Li5TcO6 [C2/m], at 300 K by r²SCAN => lattice thermal conductivity κL of an individual 100 nm crystallite along the a axis 3.6 W m⁻¹ K⁻¹, single-grain lattice thermal conductivity κl (b axis, 100 nm grain) 3.5 W m⁻¹ K⁻¹, single-grain lattice thermal conductivity κl (c axis, 100 nm grain) 3.3 W m⁻¹ K⁻¹
LaZnPO [R-3m], 300 K by r²SCAN => lattice thermal conductivity κL of an individual 100 nm crystallite along the a axis 5.9 W m⁻¹ K⁻¹, single-grain lattice thermal conductivity κl (b axis, 100 nm grain) 5.9 W m⁻¹ K⁻¹, single-grain lattice thermal conductivity κl (c axis, 100 nm grain) 2.7 W m⁻¹ K⁻¹
Ba6PdS5 [C2/m], 600 K by r²SCAN+rVV10 => lattice thermal conductivity κL of an individual 100 nm crystallite along the a axis 1.4 W m⁻¹ K⁻¹, single-grain lattice thermal conductivity κl (b axis, 100 nm grain) 1.3 W m⁻¹ K⁻¹, single-grain lattice thermal conductivity κl (c axis, 100 nm grain) 1.4 W m⁻¹ K⁻¹
MnPd2 [Pnma], 300 K by r²SCAN (remark: metallic, and in good metals electrons carry most of the heat; the lattice part leaves out scattering by electrons, so may be too high) => lattice thermal conductivity κL of an individual 100 nm crystallite along the a axis 3.7 W m⁻¹ K⁻¹, single-grain lattice thermal conductivity κl (b axis, 100 nm grain) 3.5 W m⁻¹ K⁻¹, single-grain lattice thermal conductivity κl (c axis, 100 nm grain) 3.2 W m⁻¹ K⁻¹
In2VTe4 [P-3m1], 300 K by r²SCAN+rVV10 => lattice thermal conductivity κL of an individual 100 nm crystallite along the a axis 4.5 W m⁻¹ K⁻¹, single-grain lattice thermal conductivity κl (b axis, 100 nm grain) 4.5 W m⁻¹ K⁻¹, single-grain lattice thermal conductivity κl (c axis, 100 nm grain) 0.57 W m⁻¹ K⁻¹
Ba2ZnAs2 [Ibam], 600 K by r²SCAN+rVV10 => lattice thermal conductivity κL of an individual 100 nm crystallite along the a axis 0.69 W m⁻¹ K⁻¹, single-grain lattice thermal conductivity κl (b axis, 100 nm grain) 0.57 W m⁻¹ K⁻¹, single-grain lattice thermal conductivity κl (c axis, 100 nm grain) 0.92 W m⁻¹ K⁻¹
Sr2HfSnO6 [P2_1/c], 300 K by r²SCAN => lattice thermal conductivity κL of an individual 100 nm crystallite along the a axis 3.4 W m⁻¹ K⁻¹, single-grain lattice thermal conductivity κl (b axis, 100 nm grain) 3.4 W m⁻¹ K⁻¹, single-grain lattice thermal conductivity κl (c axis, 100 nm grain) 3.3 W m⁻¹ K⁻¹
K2SrCeSe4 [P2/m], at 600 K by r²SCAN+rVV10 => lattice thermal conductivity κL of an individual 100 nm crystallite along the a axis 1.5 W m⁻¹ K⁻¹, single-grain lattice thermal conductivity κl (b axis, 100 nm grain) 1.9 W m⁻¹ K⁻¹, single-grain lattice thermal conductivity κl (c axis, 100 nm grain) 0.88 W m⁻¹ K⁻¹
BaGaAsO [P6_3mc], 300 K by r²SCAN => lattice thermal conductivity κL of an individual 100 nm crystallite along the a axis 5.2 W m⁻¹ K⁻¹, single-grain lattice thermal conductivity κl (b axis, 100 nm grain) 5.2 W m⁻¹ K⁻¹, single-grain lattice thermal conductivity κl (c axis, 100 nm grain) 2.2 W m⁻¹ K⁻¹
Hf2Ni2InBi [I-42d], at 300 K by r²SCAN => lattice thermal conductivity κL of an individual 100 nm crystallite along the a axis 7.3 W m⁻¹ K⁻¹, single-grain lattice thermal conductivity κl (b axis, 100 nm grain) 7.3 W m⁻¹ K⁻¹, single-grain lattice thermal conductivity κl (c axis, 100 nm grain) 6.3 W m⁻¹ K⁻¹
CaPtO3 [Pnma], 300 K by r²SCAN => lattice thermal conductivity κL of an individual 100 nm crystallite along the a axis 4.2 W m⁻¹ K⁻¹, single-grain lattice thermal conductivity κl (b axis, 100 nm grain) 3.6 W m⁻¹ K⁻¹, single-grain lattice thermal conductivity κl (c axis, 100 nm grain) 3.2 W m⁻¹ K⁻¹
CuRhSiS4 [Imma], 600 K by r²SCAN => lattice thermal conductivity κL of an individual 100 nm crystallite along the a axis 4.2 W m⁻¹ K⁻¹, single-grain lattice thermal conductivity κl (b axis, 100 nm grain) 3.8 W m⁻¹ K⁻¹, single-grain lattice thermal conductivity κl (c axis, 100 nm grain) 3.8 W m⁻¹ K⁻¹
MgP2 [Pna21], at 300 K by r²SCAN => lattice thermal conductivity κL of an individual 100 nm crystallite along the a axis 4.5 W m⁻¹ K⁻¹, single-grain lattice thermal conductivity κl (b axis, 100 nm grain) 5.5 W m⁻¹ K⁻¹, single-grain lattice thermal conductivity κl (c axis, 100 nm grain) 7.2 W m⁻¹ K⁻¹
In2AlAsSe3 [Cm], 600 K by r²SCAN+rVV10 => lattice thermal conductivity κL of an individual 100 nm crystallite along the a axis 1.1 W m⁻¹ K⁻¹, single-grain lattice thermal conductivity κl (b axis, 100 nm grain) 2.4 W m⁻¹ K⁻¹, single-grain lattice thermal conductivity κl (c axis, 100 nm grain) 1.2 W m⁻¹ K⁻¹
GdRuO4 [C2/c], 300 K by r²SCAN => lattice thermal conductivity κL of an individual 100 nm crystallite along the a axis 5.5 W m⁻¹ K⁻¹, single-grain lattice thermal conductivity κl (b axis, 100 nm grain) 3.9 W m⁻¹ K⁻¹, single-grain lattice thermal conductivity κl (c axis, 100 nm grain) 5.6 W m⁻¹ K⁻¹
VSbSe3 [Pnma], 300 K by r²SCAN+rVV10 => lattice thermal conductivity κL of an individual 100 nm crystallite along the a axis 0.93 W m⁻¹ K⁻¹, single-grain lattice thermal conductivity κl (b axis, 100 nm grain) 4.2 W m⁻¹ K⁻¹, single-grain lattice thermal conductivity κl (c axis, 100 nm grain) 0.53 W m⁻¹ K⁻¹
CaSnTeO6 [P312], at 300 K by r²SCAN => lattice thermal conductivity κL of an individual 100 nm crystallite along the a axis 7.9 W m⁻¹ K⁻¹, single-grain lattice thermal conductivity κl (b axis, 100 nm grain) 7.9 W m⁻¹ K⁻¹, single-grain lattice thermal conductivity κl (c axis, 100 nm grain) 3.4 W m⁻¹ K⁻¹
Ba2HfTiN4 [P4mm], 300 K by r²SCAN => lattice thermal conductivity κL of an individual 100 nm crystallite along the a axis 5.6 W m⁻¹ K⁻¹, single-grain lattice thermal conductivity κl (b axis, 100 nm grain) 5.6 W m⁻¹ K⁻¹, single-grain lattice thermal conductivity κl (c axis, 100 nm grain) 3.1 W m⁻¹ K⁻¹
Sc2WO6 [P42/mnm], at 300 K by r²SCAN => lattice thermal conductivity κL of an individual 100 nm crystallite along the a axis 6.9 W m⁻¹ K⁻¹, single-grain lattice thermal conductivity κl (b axis, 100 nm grain) 6.9 W m⁻¹ K⁻¹, single-grain lattice thermal conductivity κl (c axis, 100 nm grain) 5.4 W m⁻¹ K⁻¹
PtS2 [P63mc], at 300 K by r²SCAN+rVV10 => lattice thermal conductivity κL of an individual 100 nm crystallite along the a axis 42 W m⁻¹ K⁻¹, single-grain lattice thermal conductivity κl (b axis, 100 nm grain) 42 W m⁻¹ K⁻¹, single-grain lattice thermal conductivity κl (c axis, 100 nm grain) 1.2 W m⁻¹ K⁻¹
Ca3Se2S [Immm], at 300 K by r²SCAN+rVV10 => lattice thermal conductivity κL of an individual 100 nm crystallite along the a axis 6.8 W m⁻¹ K⁻¹, single-grain lattice thermal conductivity κl (b axis, 100 nm grain) 7.7 W m⁻¹ K⁻¹, single-grain lattice thermal conductivity κl (c axis, 100 nm grain) 5.3 W m⁻¹ K⁻¹
Ca2PtAlO6 [P2_1/c], 600 K by r²SCAN (remark: metallic, and in good metals electrons carry most of the heat; the lattice part leaves out scattering by electrons, so may be too high) => lattice thermal conductivity κL of an individual 100 nm crystallite along the a axis 3.0 W m⁻¹ K⁻¹, single-grain lattice thermal conductivity κl (b axis, 100 nm grain) 3.1 W m⁻¹ K⁻¹, single-grain lattice thermal conductivity κl (c axis, 100 nm grain) 3.3 W m⁻¹ K⁻¹
Mn2HfTe4 [C2/m], at 600 K by r²SCAN+rVV10 => lattice thermal conductivity κL of an individual 100 nm crystallite along the a axis 0.56 W m⁻¹ K⁻¹, single-grain lattice thermal conductivity κl (b axis, 100 nm grain) 0.91 W m⁻¹ K⁻¹, single-grain lattice thermal conductivity κl (c axis, 100 nm grain) 0.51 W m⁻¹ K⁻¹
CdVO3 [Pnma], 600 K by r²SCAN+U => lattice thermal conductivity κL of an individual 100 nm crystallite along the a axis 1.2 W m⁻¹ K⁻¹, single-grain lattice thermal conductivity κl (b axis, 100 nm grain) 2.5 W m⁻¹ K⁻¹, single-grain lattice thermal conductivity κl (c axis, 100 nm grain) 1.2 W m⁻¹ K⁻¹
KNaTiO3 [C2/c], 600 K by r²SCAN => lattice thermal conductivity κL of an individual 100 nm crystallite along the a axis 1.6 W m⁻¹ K⁻¹, single-grain lattice thermal conductivity κl (b axis, 100 nm grain) 1.5 W m⁻¹ K⁻¹, single-grain lattice thermal conductivity κl (c axis, 100 nm grain) 3.1 W m⁻¹ K⁻¹
CuSnF6 [P-1], at 300 K by r²SCAN => lattice thermal conductivity κL of an individual 100 nm crystallite along the a axis 3.4 W m⁻¹ K⁻¹, single-grain lattice thermal conductivity κl (b axis, 100 nm grain) 2.8 W m⁻¹ K⁻¹, single-grain lattice thermal conductivity κl (c axis, 100 nm grain) 4.1 W m⁻¹ K⁻¹
Ba2Si3O8 [P21], at 600 K by r²SCAN => lattice thermal conductivity κL of an individual 100 nm crystallite along the a axis 0.97 W m⁻¹ K⁻¹, single-grain lattice thermal conductivity κl (b axis, 100 nm grain) 1.5 W m⁻¹ K⁻¹, single-grain lattice thermal conductivity κl (c axis, 100 nm grain) 0.89 W m⁻¹ K⁻¹
magnesium thioaluminate (MgAl2S4) [R-3m], 300 K by r²SCAN+rVV10 => lattice thermal conductivity κL of an individual 100 nm crystallite along the a axis 15 W m⁻¹ K⁻¹, single-grain lattice thermal conductivity κl (b axis, 100 nm grain) 15 W m⁻¹ K⁻¹, single-grain lattice thermal conductivity κl (c axis, 100 nm grain) 1.1 W m⁻¹ K⁻¹
rhodium(III) oxide(II), 600 K by r²SCAN => lattice thermal conductivity κL of an individual 100 nm crystallite along the a axis 11 W m⁻¹ K⁻¹, single-grain lattice thermal conductivity κl (b axis, 100 nm grain) 13 W m⁻¹ K⁻¹, single-grain lattice thermal conductivity κl (c axis, 100 nm grain) 14 W m⁻¹ K⁻¹
Ag2MnCr2S6 [C2/m], 600 K by r²SCAN => lattice thermal conductivity κL of an individual 100 nm crystallite along the a axis 3.0 W m⁻¹ K⁻¹, single-grain lattice thermal conductivity κl (b axis, 100 nm grain) 3.0 W m⁻¹ K⁻¹, single-grain lattice thermal conductivity κl (c axis, 100 nm grain) 1.6 W m⁻¹ K⁻¹
Ba5Os3O15Cl [P63cm], at 300 K by r²SCAN => lattice thermal conductivity κL of an individual 100 nm crystallite along the a axis 0.67 W m⁻¹ K⁻¹, single-grain lattice thermal conductivity κl (b axis, 100 nm grain) 0.67 W m⁻¹ K⁻¹, single-grain lattice thermal conductivity κl (c axis, 100 nm grain) 0.92 W m⁻¹ K⁻¹
Ba2YCr3O7 [Pmmm], 600 K by r²SCAN+U => lattice thermal conductivity κL of an individual 100 nm crystallite along the a axis 2.6 W m⁻¹ K⁻¹, single-grain lattice thermal conductivity κl (b axis, 100 nm grain) 3.0 W m⁻¹ K⁻¹, single-grain lattice thermal conductivity κl (c axis, 100 nm grain) 2.2 W m⁻¹ K⁻¹